{"compound": "lanthanum orthoferrite (LaFeO3)", "method": "LAK", "cell volume [Å³]": 249.8, "number of formula units Z": 4}
{"compound": "potassium mercury fluoride K3Hg4F12", "space_group": "Pm", "method": "r²SCAN+rVV10", "cell volume [Å³]": 330.6, "number of atoms in the cell": 19}
{"compound": "Y2O2(CN2)", "space_group": "P-3m1", "method": "r²SCAN+rVV10", "cell volume [Å³]": 96.60, "number of formula units Z": 1}
{"compound": "As2Cd4S", "space_group": "P3m1", "method": "GGA-PBEsol", "cell volume [Å³]": 200.2, "number of formula units Z": 1}